r2SCAN+U gives Ag7FeF12 (R-3) a site moments (Fe) of 4.07 μB. r2SCAN+U+rVV10 predicts that Rb2KWCl8 (P-1) has a site moments (W) of 0.64 μB. r²SCAN gives ScZr5Ru4 (P4/mmm) a site moments (Sc) of 0.72 μB. r2SCAN+rVV10 predicts that RbZnRuCl6 (P312) has a site moments (Ru) of 0.72 μB and a site moments (Cl) of 0.02 μB.